Calculated properties

* intermetallic Ti6CoCuRh4 (I4/mmm): r2SCAN density 7.870 g/cm³, mean distance to the nearest neighbour 2.642 Å, lattice constant a 4.333 Å, lattice constant c 18.46 Å, mean distance from Co to its 8 nearest neighbours 2.623 Å, mean distance from Cu to its 8 nearest neighbours 2.623 Å
* amorphous Fe70B25Nb5 alloy: r2SCAN (remark: a learned potential made the glass) density 7.37 g/cm³
* Ag4TeS5 (I4/m): r2SCAN+rVV10 density 6.26 g/cm³, energy above competing phases 32 meV/atom, cohesive energy 3.12 eV/atom, states at Fermi level 0.42 per eV per atom
* BaGeTeO6 (P312): r2SCAN density 5.44 g/cm³, energy above competing phases -55 meV/atom, cohesive energy 4.76 eV/atom
* Al2SnSi2 (Amm2): r2SCAN density 3.64 g/cm³, energy above competing phases 70 meV/atom, cohesive energy 3.89 eV/atom, states at Fermi level 0.24 per eV per atom
* CeRhSi2 (Cmcm): r2SCAN density 6.71 g/cm³
* La2CuPtAu2Ge4 (C222): r2SCAN density 10.20 g/cm³, mean distance to the nearest neighbour 2.693 Å, lattice constant a 6.208 Å, lattice constant b 10.35 Å, lattice constant c 6.188 Å, mean distance from Cu to its 4 nearest neighbours 2.546 Å
* amorphous Ge22As19Si14S38.7Te6.3: a learned potential density 3.225 g/cm³, number density 35.58 atoms/nm³, mean coordination 2.907